{"compound": "monoclinic PuAgBr5", "space_group": "#15", "method": "r²SCAN+rVV10", "magnetisation μ_0M [T]": 0.20}
{"compound": "Zn (0001) deposited on baddeleyite-type ZrO2 (001)", "method": "r²SCAN+rVV10", "vertical distance across the interface [Å]": 2.17}
{"compound": "Zr4InGe", "space_group": "P4/mcc", "method": "r²SCAN", "V_zz at the Zr nucleus [×10²¹ V/m²]": 5.44, "Zr quadrupolar asymmetry parameter η_Q": 0.40, "magnitude of e²qQ/h at the Zr site [MHz]": 23.2, "maximum zirconium nuclear quadrupole resonance (NQR) frequency [MHz]": 6.75, "V_zz at the In nucleus [×10²¹ V/m²]": 8.91, "In quadrupolar asymmetry parameter η_Q": 0.00}
{"compound": "Co3Ni5Si4", "space_group": "P3m1", "system": "on the lattice of Co3Ni5Ge4", "method": "r²SCAN", "remark": "doubtful", "net spin moment [μB/atom]": 0.31}